r2SCAN run on LaMn2Si2N (Cmmm), ε = +1% along [100], all other strain components zero finished: magnetization M = 0.0 μ_B/atom